Formula  Space group  Theory  Density ρ [g/cc]  Signed distance to the hull of all other phases (positive above) [meV/atom]  Cohesive energy per atom [eV atom⁻¹]  DOS at the Fermi level [per eV per atom]
Os$_4$ThSrB$_4$  F222  r2SCAN  12.25  18  6.88  0.33